First-principles data

formula	symmetry	method	result
Zn2PuLaSb2O2	P4mm, no. 99	r²SCAN	nearest neighbours (Pu–O) 2.35 Å; nearest neighbours (La–O) 2.42 Å; nearest neighbours (Zn–Sb) 2.70 Å
calcium metagermanate	C2/c, no. 15	r²SCAN	nearest neighbours (Ge–O) 1.71 Å; nearest neighbours (Ca–O) 2.28 Å
Ca-Mg-Ga compound CaMgGa2	Fm-3m, no. 225	r²SCAN	nearest neighbours (Ca–Ga) 3.02 Å; nearest neighbours (Mg–Ga) 3.02 Å
Mn4InSnC2	P-6m2	r²SCAN	nearest neighbours (Mn–C) 2.01 Å; nearest neighbours (Mn–In) 2.87 Å; nearest neighbours (Mn–Sn) 2.92 Å
Ag2Pb2NpO6	C2/m	r²SCAN	nearest neighbours (Np–O) 1.84 Å; nearest neighbours (Ag–O) 2.06 Å; nearest neighbours (Pb–O) 2.34 Å
KCaPmBr6	P-31c	r²SCAN+rVV10	nearest neighbours (Pm–Br) 2.87 Å; nearest neighbours (Ca–Br) 2.88 Å; nearest neighbours (K–Br) 3.24 Å
Ba2PtSb2 (barium platinum antimonide)	C2/m, no. 12	r²SCAN+rVV10	nearest neighbours (Pt–Sb) 2.62 Å; nearest neighbours (Ba–Pt) 3.45 Å; nearest neighbours (Ba–Sb) 3.51 Å
MgAl2I8 (magnesium aluminum iodide)	C2/m, no. 12	r²SCAN+rVV10	nearest neighbours (Al–I) 2.50 Å; nearest neighbours (Mg–I) 2.90 Å
Y-Co-Ni compound YCo2Ni	R-3m, no. 166	r²SCAN	nearest neighbours (Co–Co) 2.44 Å; nearest neighbours (Co–Ni) 2.46 Å; nearest neighbours (Y–Ni) 2.82 Å; nearest neighbours (Y–Co) 2.86 Å
Ag-Au compound AgAu7	Fm-3m, no. 225	r²SCAN	nearest neighbours (Ag–Au) 2.91 Å; nearest neighbours (Au–Au) 2.91 Å
TeSO4	Ima2, no. 46	r²SCAN	nearest neighbours (S–O) 1.52 Å; nearest neighbours (Te–O) 1.90 Å
rock-salt yttrium monosulphide	-	r²SCAN	nearest neighbours (Y–S) 2.76 Å
Y2NiGe6 (yttrium nickel germanide)	Cmmm, no. 65	r²SCAN	nearest neighbours (Ni–Ge) 2.43 Å; nearest neighbours (Ge–Ge) 2.54 Å; nearest neighbours (Y–Ge) 2.97 Å
CsSb2F7	C2/c, no. 15	r²SCAN	nearest neighbours (Sb–F) 1.96 Å; nearest neighbours (Cs–F) 3.13 Å
Nb-V-Mo compound Nb8V2Mo	C2/m, no. 12	r²SCAN	nearest neighbours (Nb–Nb) 2.75 Å; nearest neighbours (V–V) 2.76 Å; nearest neighbours (Nb–Mo) 2.77 Å
La2Mn2C3 (lanthanum manganese carbide)	C2/m, no. 12	r²SCAN	nearest neighbours (Mn–C) 1.86 Å; nearest neighbours (La–C) 2.58 Å
Sn2O(C4O4)·H2O	C2/m, no. 12	r²SCAN+rVV10	nearest neighbours (H–O) 0.99 Å; nearest neighbours (C–O) 1.25 Å; nearest neighbours (Sn–O) 2.07 Å
Cu3PSe3S	Cm, no. 8	r²SCAN	nearest neighbours (P–S) 2.12 Å; nearest neighbours (Cu–S) 2.25 Å; nearest neighbours (P–Se) 2.27 Å
Li2SrHgF8 (lithium strontium mercury fluoride)	P-1, no. 2	r²SCAN	nearest neighbours (Li–F) 1.84 Å; nearest neighbours (Hg–F) 1.95 Å; nearest neighbours (Sr–F) 2.42 Å
NiCuP	P4/nmm	r²SCAN	nearest neighbours (Cu–P) 2.26 Å; nearest neighbours (Ni–P) 2.28 Å
Sr8Co4Fe4O23 (strontium cobalt iron oxide)	Imm2, no. 44	r²SCAN+U	nearest neighbours (Co–O) 1.83 Å; nearest neighbours (Fe–O) 1.89 Å; nearest neighbours (Sr–O) 2.60 Å
Sr2AcPaO6 (strontium actinium protactinium oxide)	P2_1/c, no. 14	r²SCAN	nearest neighbours (Pa–O) 2.16 Å; nearest neighbours (Ac–O) 2.46 Å; nearest neighbours (Sr–O) 2.49 Å
InPuSnBr6	P-31c	r²SCAN+rVV10	nearest neighbours (Pu–Br) 2.88 Å; nearest neighbours (Sn–Br) 2.97 Å; nearest neighbours (In–Br) 3.23 Å
MgV3O(PO4)3	P21	r²SCAN+U	nearest neighbours (P–O) 1.49 Å; nearest neighbours (V–O) 1.89 Å; nearest neighbours (Mg–O) 1.98 Å
Pt7Ag6	R-3m	r²SCAN	nearest neighbours (Pt–Pt) 2.62 Å; nearest neighbours (Ag–Ag) 2.74 Å; nearest neighbours (Pt–Ag) 2.85 Å
Gd3(BO3)S3	P-1	r²SCAN	nearest neighbours (B–O) 1.37 Å; nearest neighbours (Gd–O) 2.27 Å; nearest neighbours (Gd–S) 2.76 Å
C24H12Br2O6	P-1, no. 2	r²SCAN+rVV10	nearest neighbours (C–H) 1.07 Å; nearest neighbours (C–C) 1.36 Å; nearest neighbours (C–O) 1.36 Å; nearest neighbours (C–Br) 1.87 Å
SnY4PS2	P2/m, no. 10	r²SCAN	nearest neighbours (Y–S) 2.82 Å; nearest neighbours (Y–P) 2.84 Å; nearest neighbours (Y–Sn) 2.94 Å
AuCs4BrF2	I4/mmm, no. 139	r²SCAN+rVV10	nearest neighbours (Cs–F) 2.86 Å; nearest neighbours (Cs–Au) 3.66 Å; nearest neighbours (Cs–Br) 3.66 Å
Mg-Ag-Au compound Mg2AgAu5	I4/mmm, no. 139	r²SCAN	nearest neighbours (Ag–Au) 2.89 Å; nearest neighbours (Au–Au) 2.89 Å; nearest neighbours (Mg–Au) 2.89 Å
C10H14MnO12	C2/c, no. 15	r²SCAN+U+rVV10	nearest neighbours (H–O) 0.97 Å; nearest neighbours (H–C) 1.08 Å; nearest neighbours (C–O) 1.23 Å; nearest neighbours (Mn–O) 2.15 Å
Sr-Ca-Rh compound Sr2CaRh2	Immm, no. 71	r²SCAN	nearest neighbours (Rh–Rh) 2.63 Å; nearest neighbours (Ca–Rh) 2.90 Å; nearest neighbours (Sr–Rh) 3.18 Å